Simulation summary

Q: What does r²SCAN with HSE06 band edges give for a missing boron atom in c-BAs (at the defect's most favorable μ limit) (remark: further charges may be stable)?
A: The formation energy with Fermi level in mid gap is 2.42 eV.

Q: What does r²SCAN with HSE06 band edges give for a silver-on-zinc antisite in monoclinic Zn₃Ag₂F₈ (C2/m) (Wyck. 4h, x/a = 0, y/b = 0.26, z/c = 0.5, allowed chemical potentials that minimize the defect's E_f)?
A: The formation energy with Fermi level in mid gap is 0.00 eV.

Task: estimate the r²SCAN+rVV10 with HSE06 band edges result for P on Si's site in Cu2HgSiTe3S (Cm) (in the growth that favours it most).
Answer: formation energy with Fermi level in mid gap 1.41 eV

Task: estimate the r²SCAN with HSE06 band edges result for interstitial selenium in cubic WSnCu₆Se₈ (F4̄3m) (at the defect's most favorable μ limit) (remark: further charges may be stable).
Answer: formation energy with Fermi level in mid gap 2.11 eV

Task: estimate the r²SCAN with HSE06 band edges result for a lanthanum atom occupying a calcium lattice site in orthorhombic Y₂CaS₄ (Pnma) (at the defect's most favorable μ limit) (remark: further charges may be stable).
Answer: formation energy with Fermi level in mid gap -1.16 eV

Task: estimate the r²SCAN with HSE06 band edges result for a phosphorus atom occupying a silicon lattice site in monoclinic TiSrSiO₅ (C2/c) (at the defect's most favorable μ limit) (remark: further charges may be stable).
Answer: formation energy with Fermi level in mid gap -1.11 eV

Q: What does r²SCAN with HSE06 band edges give for La on Ca's site in CaCuP (P63/mmc) (in the growth that favours it most)?
A: The formation energy with Fermi level in mid gap is 0.78 eV.

Task: estimate the r²SCAN with HSE06 band edges result for Eu on Zn's site in ZnGaAlO4 (Imma) (in the growth that favours it most).
Answer: formation energy with Fermi level in mid gap 1.20 eV

Task: estimate the r²SCAN with HSE06 band edges result for Te vacancy in PbTeO3 (P41) (in the growth that favours it most) (remark: further charges may be stable).
Answer: formation energy with Fermi level in mid gap 3.89 eV

Task: estimate the r²SCAN with HSE06 band edges result for a fluorine atom occupying an oxygen lattice site in orthorhombic Zr₂WO₁₂P₂ (8d site (0.03, 0.17, 0.42), growth conditions most favorable to the defect) (remark: further charges may be stable).
Answer: formation energy with Fermi level in mid gap 0.48 eV

Task: estimate the r²SCAN+rVV10 with HSE06 band edges result for Se on Zn's site in Cd2ZnSe3 (Imm2) (in the growth that favours it most) (remark: further charges may be stable).
Answer: formation energy with Fermi level in mid gap 1.70 eV

Task: estimate the r²SCAN with HSE06 band edges result for interstitial Bi in LuBiO3 (Pnma) (in the growth that favours it most) (remark: further charges may be stable).
Answer: formation energy with Fermi level in mid gap 6.21 eV

Task: estimate the r²SCAN+rVV10 with HSE06 band edges result for a nitrogen atom occupying a selenium lattice site in monoclinic InZnAgSe₃ (Cm) (lattice site 2a (0.18 0 0.94), growth environment most favourable for its incorporation).
Answer: formation energy with Fermi level in mid gap 2.79 eV

Task: estimate the r²SCAN+rVV10 with HSE06 band edges result for a nitrogen atom occupying a selenium lattice site in triclinic YPSe₃S (P1̄) (2i, frac. coords. 0.12 0.53 0.77, growth conditions minimizing the defect's E_form).
Answer: formation energy with Fermi level in mid gap 1.37 eV

Q: What does r²SCAN with HSE06 band edges give for an aluminum-on-boron antisite in tetragonal AlCu₂BSe₄ (I4̄) (at the defect's most favorable μ limit)?
A: The formation energy with Fermi level in mid gap is 0.05 eV.

Task: estimate the r²SCAN+rVV10 with HSE06 band edges result for a sulfur-on-selenium antisite in monoclinic ordered SrSe₀.₂S₀.₈ (C2/m) (at the defect's most favorable μ limit).
Answer: formation energy with Fermi level in mid gap -0.03 eV